DFT results

LDA gives WReMoNbS$_{8}$ in Pmm2 a unit cell volume of 201.4 Å³ and a number of formula units Z of 1.
rVV10 predicts that PtLaBr in P$\bar{3}$m1 has a unit cell volume (6 atoms) of 180.5 Å³.
r²SCAN gives Ba2UAg2S5 in C2/m a unit cell volume of 513.9 Å³, a number of atoms in the cell of 20 and a volume per atom of 25.69 Å³.
PBEsol predicts that K₄ZnP₂ (potassium zinc phosphide) in No. 166 has a unit cell volume (hexagonal axes, 21 atoms) of 699.4 Å³.